First-principles data

Ag1 Ge4 Pd3 Sr2 [P-4m2]; r²SCAN; unscreened free-electron (Drude) plasma energy: 4.95 eV; minimum principal-axis bare plasma energy ħω_p,min: 3.48 eV; lowest plasmon energy: 12.60 eV; localised surface plasmon Q factor (−ε1/ε2) for 633 nm light: 1.1; solar absorptance at zero transmittance: 31 %; T_vis of a 10 nm film: 44 %
Au5 Cu2 La5 [C2/m]; r²SCAN; unscreened free-electron (Drude) plasma energy: 3.02 eV; minimum principal-axis bare plasma energy ħω_p,min: 2.42 eV; lowest plasmon energy: 11.68 eV; localised surface plasmon Q factor (−ε1/ε2) for 633 nm light: 0.78; solar absorptance at zero transmittance: 36 %; T_vis of a 10 nm film: 40 %
Nb1 Pt1 Rh1 Ru1 [Pmmm]; r²SCAN; unscreened free-electron (Drude) plasma energy: 5.49 eV; minimum principal-axis bare plasma energy ħω_p,min: 5.07 eV; lowest plasmon energy: 12.95 eV; solar absorptance at zero transmittance: 35 %; T_vis of a 10 nm film: 8 %; width of the energy range where the principal components of Re ε differ in sign: 0.00 eV
Mg14ZnSn [Amm2]; r²SCAN; unscreened free-electron (Drude) plasma energy: 5.56 eV; minimum principal-axis bare plasma energy ħω_p,min: 5.42 eV; lowest plasmon energy: 11.36 eV; localised surface plasmon Q factor (−ε1/ε2) for 633 nm light: 2.4; solar absorptance at zero transmittance: 12 %; T_vis of a 10 nm film: 20 %
Au2SbF8 [C2/m]; r2SCAN+rVV10; unscreened free-electron (Drude) plasma energy: 2.56 eV; minimum principal-axis bare plasma energy ħω_p,min: 0.06 eV; lowest plasmon energy: 2.05 eV; onset of interband transitions: 2.39 eV; photon-energy span of the clear window above the plasmon: 0.34 eV; solar absorptance at zero transmittance: 73 %
Rh6 Ru1 Ti1 [P4/mmm]; r²SCAN; unscreened free-electron (Drude) plasma energy: 5.65 eV; lowest plasmon energy: 9.43 eV; localised surface plasmon Q factor (−ε1/ε2) for 633 nm light: 0.39; solar absorptance at zero transmittance: 25 %; T_vis of a 10 nm film: 8 %; width of the energy range where the principal components of Re ε differ in sign: 0.00 eV
Cu1 Ga1 Mn1 [P6_3/mmc]; r²SCAN; unscreened free-electron (Drude) plasma energy: 3.91 eV; lowest plasmon energy: 14.43 eV; solar absorptance at zero transmittance: 43 %; T_vis of a 10 nm film: 22 %; mean ε2 over 800–2500 nm (interband only, no Drude term): 33
Pu1 Sb1 Sn2 [P4/mmm]; r2SCAN+rVV10; unscreened free-electron (Drude) plasma energy: 4.83 eV; lowest plasmon energy: 14.53 eV; localised surface plasmon Q factor (−ε1/ε2) for 633 nm light: 0.59; solar absorptance at zero transmittance: 31 %; T_vis of a 10 nm film: 17 %; mean ε2 over 800–2500 nm (interband only, no Drude term): 58
Au4 Ge1 La2 Si3 [P-4m2]; r²SCAN; unscreened free-electron (Drude) plasma energy: 4.39 eV; minimum principal-axis bare plasma energy ħω_p,min: 3.20 eV; lowest plasmon energy: 13.25 eV; solar absorptance at zero transmittance: 42 %; T_vis of a 10 nm film: 21 %; width of the energy range where the principal components of Re ε differ in sign: 0.00 eV
Pd4 Sn3 Sr2 Zn1 [P-4m2]; r²SCAN; unscreened free-electron (Drude) plasma energy: 4.68 eV; minimum principal-axis bare plasma energy ħω_p,min: 3.80 eV; lowest plasmon energy: 11.33 eV; localised surface plasmon Q factor (−ε1/ε2) for 633 nm light: 0.86; solar absorptance at zero transmittance: 33 %; T_vis of a 10 nm film: 41 %
Mg2 N6 Nb3 Zr1 [C2/m]; r²SCAN; unscreened free-electron (Drude) plasma energy: 3.51 eV; minimum principal-axis bare plasma energy ħω_p,min: 2.51 eV; lowest plasmon energy: 13.91 eV; localised surface plasmon Q factor (−ε1/ε2) for 633 nm light: 0.32; solar absorptance at zero transmittance: 51 %
Ni2 Sc4 Zn5 [P2/m]; r²SCAN; unscreened free-electron (Drude) plasma energy: 3.68 eV; minimum principal-axis bare plasma energy ħω_p,min: 3.02 eV; lowest plasmon energy: 13.15 eV; localised surface plasmon Q factor (−ε1/ε2) for 633 nm light: 0.52; solar absorptance at zero transmittance: 36 %; T_vis of a 10 nm film: 33 %
Al8 Sr1 Y3 [R3m]; r²SCAN; unscreened free-electron (Drude) plasma energy: 3.36 eV; minimum principal-axis bare plasma energy ħω_p,min: 3.18 eV; lowest plasmon energy: 13.90 eV; solar absorptance at zero transmittance: 41 %; T_vis of a 10 nm film: 16 %; width of the energy range where the principal components of Re ε differ in sign: 0.00 eV
B6 Mg2 W1 [P6/mmm]; r²SCAN; unscreened free-electron (Drude) plasma energy: 4.61 eV; minimum principal-axis bare plasma energy ħω_p,min: 2.91 eV; lowest plasmon energy: 1.97 eV; photon-energy span of the clear window above the plasmon: 0.03 eV; solar absorptance at zero transmittance: 54 %; T_vis of a 10 nm film: 52 %
Ir1 Pd4 Zn5 [P4/mmm]; r²SCAN; unscreened free-electron (Drude) plasma energy: 5.75 eV; minimum principal-axis bare plasma energy ħω_p,min: 4.67 eV; localised surface plasmon Q factor (−ε1/ε2) for 633 nm light: 0.50; solar absorptance at zero transmittance: 36 %; T_vis of a 10 nm film: 35 %; width of the energy range where the principal components of Re ε differ in sign: 0.00 eV
In3 Pt12 Zr1 [P4/mmm]; r²SCAN; unscreened free-electron (Drude) plasma energy: 3.52 eV; minimum principal-axis bare plasma energy ħω_p,min: 2.96 eV; lowest plasmon energy: 22.91 eV; solar absorptance at zero transmittance: 40 %; T_vis of a 10 nm film: 11 %; width of the energy range where the principal components of Re ε differ in sign: 0.00 eV